Computed values

- Cu8 In1 (space group I4/mmm): linear response in r2SCAN electron-phonon coupling λ 0.20
- ScTi4N5 (space group C2/m): linear response in r2SCAN electron-phonon coupling λ 0.61